[WC] hexagonal Au3VNb3 in #187 (remark: not the ground state; doubtful: it includes the strain energy of another functional's geometry): energy relative to the composition-weighted average of Nb4Au3 and V4Au3 in their P6/mmm forms = 49.35 meV/atom
[RPA+ on r2SCAN's orbitals] tetragonal TiSrO3, ruthenium interstitial migration, q = +4, unpaired electrons: 2 (remark: The search reached its limit of time before it had tried every likely hop, so a lower path is likelier than usual; The test that the top is a first-order saddle didn't settle; this method missed its lab check): migration energy barrier for 3D percolation = 0.52 eV
[r2SCAN] orthorhombic ZnRu6Ti5 in #71: reflectivity (450 nm) = 60 %, reflectivity (550 nm) = 59 %, reflectivity (633 nm) = 56 %, reflectivity (650 nm) = 56 %
[r2SCAN + SOC] triclinic In2ZnTeS3 in #1: undoped thermopower S at 900 K with relaxation time inversely proportional to the DOS = -839 μV/K
[r2SCAN] BaPdSi3 in I4mm: T_c assuming an effective Coulomb repulsion μ* of 0.10 = 4.6 K, T_c assuming an effective Coulomb repulsion μ* of 0.16 = 1.9 K
[PET-OMat-S (machine-learned potential)] tetragonal VYNO in #123: volume = 12.9 Å³/atom
[r2SCAN+U and PBEsol+U] BaNdFe2O5 in Pmma: high-frequency dielectric constant ε_∞ = 5.98, ionic dielectric constant = 21.8, RI = 2.44, birefringence δ = 0.140, reflectance R (hν < E_g) = 0.176, electronic polarizability α_e = 18.2 Å³ per formula unit
[r2SCAN] orthorhombic CuP3O9 in #19: absolute difference between majority- and minority-spin VBM energies = 0.06 eV, energy of the other spin channel's band edge above the conduction band minimum = 5.46 eV
[r2SCAN] SrCuZn2Al in Imm2: bulk elastic modulus = 62 GPa
[MS1] AlTi2C MAX phase: N(E) within ~0.4 eV of E_F = 0.366 states/eV per atom
[r2SCAN] TiNiRuRh in Pmmm: ⟨q_Bader⟩(Ti) = 1.50 e, ⟨q_Bader⟩(Ni) = -0.25 e, ⟨q_Bader⟩(Ru) = -0.52 e, ⟨q_Bader⟩(Rh) = -0.73 e
[HSE06] triclinic Ho2ZnS2O14Te2 in #2, (010) face, O-terminated, with O and OTe beneath, from the bulk band edges (remark: 4f levels left out): E_vac − E_CBM = 2.62 eV
[r2SCAN] hexagonal Sn2Rh4YCa in #187: tin electric field gradient (V_zz) = 16.3 ×10²¹ V/m², tin electric field gradient (EFG) asymmetry parameter = 0.00
[HISS] hexagonal SnHf2 in #194: frequency of the lowest Γ-point optical mode (negative values denote imaginary frequencies) = 69.94 cm-1
[r2SCAN] monoclinic Pd2Ca5 in #15, (100) face, Ca-terminated, with Pd beneath: Ca surface-atom displacement along the outward normal, referenced to the slab center = -0.12 Å
[r2SCAN+rVV10] monoclinic LaKSiTe4 in #4: hole effective mass along the b axis = 0.25 mₑ, hole effective mass at 8 degrees from the direction perpendicular to the bc plane = 2.4 mₑ, hole eff. mass (8° from c) = 7.2 mₑ
[r2SCAN] FeNi2PdN in P4/mmm: calculated energy gap = 0.00 eV
[r2SCAN+SOC] orthorhombic RhMo3 in #71: N(E) within ~0.2 eV of E_F = 0.953 states/eV per atom, ⟨v_F⟩ = 3.657 10⁵ m/s
[r2SCAN] monoclinic Ag2SO3 in #14, self-trapped electron polaron (remark: the carrier may be free): stabilisation energy of the self-trapped state = 0.56 eV, energy level below the conduction band minimum = 1.38 eV, energy cost of the lattice distortion = 0.82 eV, barrier height for site-to-site hopping = 0.56 eV
[r2SCAN + SOC] K3Y3TiSe8 in R-3m: spin splitting of the valence band = 0.00 meV, spin-splitting parameter α of the valence band = 0.00 eV Å, spin splitting of the conduction band = 0.00 meV, linear spin-splitting coefficient of the conduction band = 0.00 eV Å
[r2SCAN] tetragonal AlCu3Pd12 in #123: d_NN(Pd–Cu) = 2.71 Å, nearest-neighbour Pd–Pd distance = 2.71 Å, d_NN(Pd–Al) = 2.72 Å
[r2SCAN with HSE06 band edges] monoclinic Al2GaN3 in #8, carbon dopant on a nitrogen site (C_N), site at 0.85 0 0.82, multiplicity 2, Wyckoff letter a: E_ZPL (electron capture, initial charge 0) = 3.05 eV, reorganization energy for electron capture by the q = 0 defect = 0.60 eV, average phonon energy for electron capture in charge state 0 = 73 meV, Huang–Rhys factor (lower bound) for electron capture in the 0 charge state = 8.2, classical NMP barrier (e⁻ capture, initial charge state 0) = 2.52 eV, PL band maximum ħω_max for radiative capture of a CBM electron in charge state 0 = 2.45 eV
[MACE-MPA-0 (machine-learned potential)] Zr2Zn2Ag2InAl in P-4m2: volume = 18.1 Å³/atom
[r2SCAN] trigonal PuSrKF6 in #163: E_hull = 154 meV/atom, energy of cohesion = 5.03 eV/atom, mass density = 4.56 g/cm³, formation enthalpy with spin-orbit coupling = -3.782 eV/atom